Computed values

formula & space group & functional & electron mass (along a) [m_e] & electron mass (along b) [m_e] & electron mass (along c) [m_e] \\
\hline
K2BeS2 & Ibam & r2SCAN meta-GGA & 0.33 & 0.36 & 0.44 \\